Computed values

Crystal & Space group & Theory & Result \\
\hline
Al2 Cu2 Se1 Te3 & C2 & r²SCAN+rVV10 shifted to the HSE06 gap & n(0) 2.77; electronic part of the relative permittivity (ε$_{el}$) 7.68; index of refraction at 589 nm 3.10; long-wavelength Δn 0.014; birefringence at a wavelength of 589 nm 0.045; optical absorption edge at 1 μm⁻¹ (direct transitions only) 2.19 eV \\
C$_{14}$H$_{14}$N$_{2}$Na$_{2}$O$_{5}$ & Pc & r²SCAN+rVV10 shifted to the HSE06 gap & n(0) 1.79; electronic part of the relative permittivity (ε$_{el}$) 3.19; index of refraction at 589 nm 1.84; long-wavelength Δn 0.276; birefringence at a wavelength of 589 nm 0.313; Abbe's number 18 \\
Mg4NiO5 & C2/m & r²SCAN+U shifted to the HSE06 gap & n(0) 1.76; electronic part of the relative permittivity (ε$_{el}$) 3.11; index of refraction at 589 nm 1.78; long-wavelength Δn 0.002; birefringence at a wavelength of 589 nm 0.002; Abbe's number 53 \\
SrMgCr(PO4)2 & P-1 & r²SCAN+U shifted to the HSE06 gap & n(0) 1.67; electronic part of the relative permittivity (ε$_{el}$) 2.80; index of refraction at 589 nm 1.69; long-wavelength Δn 0.019; birefringence at a wavelength of 589 nm 0.021; Abbe's number 67 \\
KNa2BiBr6 & R3 & r²SCAN shifted to the HSE06 gap + spin-orbit coupling & n(0) 1.94; electronic part of the relative permittivity (ε$_{el}$) 3.75; index of refraction at 589 nm 2.05; long-wavelength Δn 0.005; birefringence at a wavelength of 589 nm 0.008; Abbe's number 9.8 \\
calcium bismuth fluoride CaBiF$_{5}$ & P2$_{1}$/c & r²SCAN shifted to the HSE06 gap & n(0) 1.65; electronic part of the relative permittivity (ε$_{el}$) 2.71; index of refraction at 589 nm 1.67; long-wavelength Δn 0.046; birefringence at a wavelength of 589 nm 0.048; Abbe's number 50 \\
Ra2CeReO6 & Fm-3m & r²SCAN+U shifted to the HSE06 gap & n(0) 2.70; electronic part of the relative permittivity (ε$_{el}$) 7.29; optical absorption edge at 1 μm⁻¹ (direct transitions only) 1.42 eV; calculated E$_{onset}$ − E$_{g}$ 0.17 eV; optical absorption edge at 10 μm⁻¹ (direct transitions only) 1.48 eV \\
lithium bismuth chloride LiBi$_{2}$Cl$_{7}$ & P-1 & r²SCAN+rVV10 shifted to the HSE06 gap & n(0) 2.03; electronic part of the relative permittivity (ε$_{el}$) 4.11; index of refraction at 589 nm 2.10; long-wavelength Δn 0.051; birefringence at a wavelength of 589 nm 0.057; Abbe's number 19 \\
H1 Mg1 Se1 & C2/m & r²SCAN+rVV10 shifted to the HSE06 gap & n(0) 1.93; electronic part of the relative permittivity (ε$_{el}$) 3.71; index of refraction at 589 nm 1.99; long-wavelength Δn 0.064; birefringence at a wavelength of 589 nm 0.071; Abbe's number 21 \\
radium magnesium plutonium oxide Ra$_{2}$MgPuO$_{6}$ & Fm-3m & r²SCAN shifted to the HSE06 gap & n(0) 2.07; electronic part of the relative permittivity (ε$_{el}$) 4.29; index of refraction at 589 nm 2.14; optical absorption edge at 1 μm⁻¹ (direct transitions only) 2.81 eV; calculated E$_{onset}$ − E$_{g}$ 0.10 eV; optical absorption edge at 10 μm⁻¹ (direct transitions only) 3.93 eV \\
half-Heusler CePdBi & - & r²SCAN+rVV10 shifted to the HSE06 gap & n(0) 3.99; electronic part of the relative permittivity (ε$_{el}$) 15.9; index of refraction at 589 nm 5.39; optical absorption edge at 1 μm⁻¹ (direct transitions only) 1.11 eV; calculated E$_{onset}$ − E$_{g}$ 0.59 eV; optical absorption edge at 10 μm⁻¹ (direct transitions only) 1.61 eV \\
vanadium oxide V$_{2}$O$_{3}$ & P-1 & r²SCAN+U shifted to the HSE06 gap & n(0) 2.34; electronic part of the relative permittivity (ε$_{el}$) 5.46; index of refraction at 589 nm 2.46; long-wavelength Δn 0.074; birefringence at a wavelength of 589 nm 0.119; optical absorption edge at 1 μm⁻¹ (direct transitions only) 2.63 eV \\
sodium strontium iodide NaSrI$_{3}$ & P-6 & r²SCAN+rVV10 shifted to the HSE06 gap & n(0) 1.83; electronic part of the relative permittivity (ε$_{el}$) 3.35; index of refraction at 589 nm 1.88; long-wavelength Δn 0.063; birefringence at a wavelength of 589 nm 0.072; Abbe's number 24 \\
Cl4 I2 K2 Tc1 & C2/m & r²SCAN+rVV10 shifted to the HSE06 gap & n(0) 2.07; electronic part of the relative permittivity (ε$_{el}$) 4.28; index of refraction at 589 nm 2.27; long-wavelength Δn 0.260; birefringence at a wavelength of 589 nm 0.430; optical absorption edge at 1 μm⁻¹ (direct transitions only) 2.66 eV \\
CdIn2Se4 & I-42m & r²SCAN+rVV10 shifted to the HSE06 gap & n(0) 2.58; electronic part of the relative permittivity (ε$_{el}$) 6.68; index of refraction at 589 nm 2.87; long-wavelength Δn 0.015; birefringence at a wavelength of 589 nm 0.083; optical absorption edge at 1 μm⁻¹ (direct transitions only) 1.78 eV \\
O12 S3 Y2 & C2/c & r²SCAN shifted to the HSE06 gap & n(0) 1.65; electronic part of the relative permittivity (ε$_{el}$) 2.71; index of refraction at 589 nm 1.66; long-wavelength Δn 0.028; birefringence at a wavelength of 589 nm 0.030; Abbe's number 71 \\